AlY$_3$N$_2$ (space group P6$_3$/mmc, hexagonal)
functional: r²SCAN
shortest Y–N bond length: 2.39 Å
shortest Y–Al bond length: 3.22 Å

CuYCaTe$_3$ (space group P2$_1$/m, monoclinic)
functional: r2SCAN+rVV10
u$_{rms}$(Ca) along a at 298 K: 0.120 Å
rms displacement of Ca along the b axis at 298 K: 0.102 Å
rms thermal displacement of Ca atoms parallel to c at 298 K: 0.136 Å
u$_{rms}$(Y) along a at 298 K: 0.104 Å
rms displacement of Y along the b axis at 298 K: 0.093 Å
rms thermal displacement of Y atoms parallel to c at 298 K: 0.113 Å

HfZrFe2 (space group P4/mmm)
functional: r²SCAN
B$_0$: 139 GPa

InAu$_2$AgMg$_2$Y$_3$ (space group Amm2, orthorhombic)
functional: r²SCAN
zz component of the In electric-field-gradient tensor in its principal axis system: -6.21 ×10²¹ V/m²
In-site field-gradient asymmetry parameter: 0.70
absolute value of eQV_zz/h at the indium nucleus: 116 MHz
highest In NQR frequency: 18.5 MHz

Sn$_8$CoCa$_2$ (space group P4/mmm, tetragonal)
functional: r²SCAN
elastic modulus c$_{11}$: 78.2 GPa
elastic modulus c$_{12}$: 43.4 GPa
elastic modulus c$_{13}$: 35.0 GPa
elastic modulus c$_{33}$: 86.2 GPa
elastic modulus c$_{44}$: 24.1 GPa
elastic modulus c$_{66}$: 38.2 GPa

GeSb$_4$S$_4$ (space group P$\bar{3}$m1, trigonal)
functional: optB86b-vdW
calculated band-gap energy: 0.0 eV

CdAg$_2$O$_4$ (space group I4$_1$/a, tetragonal), cadmium-site indium (In$_{\mathrm{Cd}}$)
functional: r2SCAN with HSE06 band edges
remark: further charges may be stable
number of unpaired spins in charge state +1: 0.00
number of unpaired spins in charge state 0: 1

V6Mo3Ru (space group P21/m), 99Ru Mössbauer spectrum
functional: r²SCAN
isomer shift (IS) at the Ru site relative to Ru metal: 0.17 mm/s
Ru quadrupole interaction eQV_zz: -0.16 mm/s
zz component of the Ru electric-field-gradient tensor in its principal axis system: -2.09 ×10²¹ V/m²
Ru-site field-gradient asymmetry parameter: 0.24

InAgGeSe$_4$ (space group I$\bar{4}$, tetragonal), holes
functional: HSE06 + SOC
(S²σ/τ)_max at T = 300 K: 12 ×10¹⁰ W/(m K² s)
(S²σ/τ)_max at T = 600 K: 34 ×10¹⁰ W/(m K² s)
(S²σ/τ)_max at T = 900 K: 48 ×10¹⁰ W/(m K² s)

SnMnSr (space group P4/nmm, tetragonal), T/K = 600
functional: r²SCAN
a-axis κ$_{ph}$ within one 100 nm crystallite: 1.8 W/(m K)
grain-interior phonon thermal conductivity parallel to b at 100 nm grain size: 1.8 W/(m K)
single-grain lattice thermal conductivity κ$_l$ (c axis, 100 nm grain): 0.94 W/(m K)

Ca4Bi2O (space group I4/mmm), O vacancy, in the growth that favours it most
functional: r2SCAN+rVV10 with HSE06 band edges
remark: further charges may be stable
formation energy (charge +2, Fermi level at VBM): -0.35 eV
formation energy (charge +1, Fermi level at VBM): -0.67 eV
formation energy (charge 0, Fermi level at VBM): 0.12 eV

BiBO (space group Pca2$_1$, orthorhombic), oxygen monovacancy (V$_{\mathrm{O}}$), Wyckoff position 4a at (0.21, 0.31, 0.54), chemical potentials most favourable to the defect
functional: r2SCAN with HSE06 band edges
formation energy with the Fermi level at midgap: 0.82 eV

Pt$_2$MgCa$_2$ (space group C2/c, monoclinic)
functional: r²SCAN
ρλ along the worst axis: 37.3 ×10⁻¹⁶ Ω m²

CuAu-ordered AlGaAs$_2$ (space group P$\bar{4}$m2, tetragonal), interstitial aluminum (Al$_{\mathrm{i}}$)
functional: HSE
remark: further charges may be stable
(+/0) defect level above the top of the valence band: 1.83 eV
donor ionization energy (+/0): 0.02 eV

SnIn$_2$AcBa$_4$O$_{10}$ (space group P4/mmm, tetragonal)
functional: r²SCAN
heat of formation: -2.6 eV per atom

Mg3ZnS4 (space group Cmmm)
functional: PBEsol on HSE06 bands + SOC
300 K electron mobility averaged over x, y and z: 127.3 cm² V⁻¹ s⁻¹